Computed values

Compound	Symmetry	Case	Functional	Remark	Total magnetic moment per atom [μB/atom]
rubidium zinc phosphide (Rb4ZnP2)	R-3m	-	r²SCAN+rVV10	-	0.00
Na3MoN3	Cmc21	-	r²SCAN	-	0.00
hafnium manganese boride (HfMn3B2)	P6/mmm	-	r²SCAN	-	0.96
KNa3Al4Si4O16	P63	-	r²SCAN+rVV10	-	0.00
Cs3Au7 intermetallic	Cmmm	-	r²SCAN	-	0.00
iron molybdenum oxide (FeMoO3)	Pnma	-	r²SCAN+U	the magnetic order is undecided	0.40
Cu2HgSiSe3S	Cm	-	r²SCAN	-	0.00
barium manganese plutonium oxide (Ba3Mn2PuO9)	P-3m1	-	r²SCAN+U	-	0.67
InFeF6	P-1	-1.5% uniaxial strain along [11-20]	r²SCAN	-	0.00
SrMn2As2	P-3m1	-	optB86b-vdW	in its own antiferromagnetic order	0.00
La2MgSiO6	R-3	-	r²SCANh	-	0.00
Na2Ti2Sb2O	I4/mmm	-	rVV10	in its own antiferromagnetic order	0.00
molybdenum aluminum oxide (MoAlO4)	Cmmm	keeping the MoInO4 lattice	GGA-PBEsol	-	0.17
Sr8NbRuO12	R-3	-	HSE	-	0.05
BaRhCu2Al2	P4/nmm	-	r²SCAN	-	0.00
V5Ge3B	P63/mcm	-	r²SCAN	-	0.00
ZrIn2 intermetallic	I41/amd	-	r²SCAN	-	0.00
sodium nickel neptunium selenide (Na2Ni2NpSe4)	P-1	-	r²SCAN	-	0.00
Pt4NiAl2Co3	Amm2	-	r²SCAN	-	0.66
Hf2CoAl8 intermetallic	P4/mmm	-	r²SCAN	-	0.00
CoGeS3	I41/amd	-	r²SCAN	-	0.00
titanium nickel antimonide (TiNiSb)	F-43m	-	r²SCAN	in its own antiferromagnetic order	0.00
calcium lanthanum gallium antimonide (Ca3LaGaSb4)	R3c	-	r²SCAN	-	0.00
Y2Fe3Rh intermetallic	P63/mmc	-	r²SCAN	-	1.14